Simulation summary

rocksalt barium monosulfide (Fm3̄m, cubic), F_S defect, in the growth regime where the defect forms most readily; r²SCAN+rVV10 with HSE06 band edges; defect formation enthalpy with the Fermi energy at midgap -0.69 eV
LaMg₂Pd (Cmcm, orthorhombic); r²SCAN; unscreened free-electron (Drude) plasma energy 3.24 eV; minimum Drude plasma frequency over polarization directions 2.17 eV; lowest plasmon energy ħω_pl 10.89 eV; quasi-static Q_LSPR (−ε_1/ε_2) at 633 nm 0.43; α_s (opaque sample) 38 %; visible transmittance T_vis at a film thickness of 10 nm 26 %
AgCuS (Pnma), interstitial Cu, in the growth that favours it most; r²SCAN with HSE06 band edges; formation energy in the +1 charge state with the Fermi level at the valence band maximum 0.17 eV; formation energy in the 0 charge state with the Fermi level at the valence band maximum 1.30 eV; formation energy in the -1 charge state with the Fermi level at the valence band maximum 2.76 eV
2H-CuAlO2 (P63/mmc), N on O's site; r²SCAN with HSE06 band edges (remark: further charges may be stable); no. of unpaired electrons for defect charge 0 1; no. of unpaired electrons for defect charge -1 0.00
GeSi₁₄C₁₅ (Cm, monoclinic), B_C defect; the study of a defect (r²SCAN+rVV10, along one configuration coordinate); room-temperature linewidth of the acceptor emission band 0.40 eV; Huang-Rhys factor of the defect 4.1
glassy Ta₀.₅₆Nb₀.₃Ge₀.₁₄O₂.₄₃; r²SCAN+rVV10 (remark: a learned potential made the glass); electronic dielectric constant 4.25; zero-frequency dielectric constant 19.8
C₁₀H₄Br₄N₂ (P1̄, triclinic); r²SCAN+rVV10; theoretical rate of change of the minimum vertical gap with the natural logarithm of volume 1.69 eV; K 9.6 GPa
BaZn2O3 (Immm), interstitial Zn; r²SCAN with HSE06 band edges; no. of unpaired electrons for defect charge +2 0.00; no. of unpaired electrons for defect charge +1 1; no. of unpaired electrons for defect charge 0 0.00
Ba₂Pt₄ZnSn₃ (P4̄m2, tetragonal); r²SCAN; width of the hyperbolic region 0.00 eV; interband ε_2 averaged over 800–2500 nm 33
TiPd₁₂Cu₃ (P4/mmm, tetragonal); r²SCAN; orbital-resolved DOS at E_F for Ti 3d (eV⁻¹ per Ti atom) 0.80; orbital-resolved DOS at E_F for Pd 4d (eV⁻¹ per Pd atom) 1.02; orbital-resolved DOS at E_F for Cu 3d (eV⁻¹ per Cu atom) 0.21
Zn₃BeSe₄ (I4̄2m, tetragonal), Va_Be defect, in the growth regime where the defect forms most readily; r²SCAN with HSE06 band edges; formation energy in the +4 charge state with the Fermi level at the valence band maximum 2.77 eV; formation energy in the +3 charge state with the Fermi level at the valence band maximum 2.09 eV; formation energy in the 0 charge state with the Fermi level at the valence band maximum 2.15 eV; formation energy in the -1 charge state with the Fermi level at the valence band maximum 2.57 eV; formation energy in the -2 charge state with the Fermi level at the valence band maximum 3.58 eV
La₂AgAl₅ (Cmcm, orthorhombic); r²SCAN; G 36.6 GPa; elastic modulus 93.5 GPa; transverse contraction ratio 0.28; volumetric mass density 4.83 g cm⁻³; K 70.0 GPa